Simulation summary

HfSi (210) [Pnma] grown on 4H SiC (11-20) by r2SCAN+rVV10 (remark: this method failed a lab check: work of separation) → work per unit area to separate the interface into two free surfaces 2.94 J/m²